Calculated properties

When CaMg2TcN4 (space group Pmn21) is calculated with r2SCAN, the largest spin moment within a sphere is 0.44 μB and the best other order less best altermagnet is -20 meV per magnetic atom.
We ran r2SCAN on V3Rh3Pt2 (space group Pmmm) and found that its largest spin moment within a sphere is 1.40 μB.
When CsPdUS3 (space group Cmcm) is calculated with r²SCAN+rVV10, the largest spin moment within a sphere is 1.44 μB.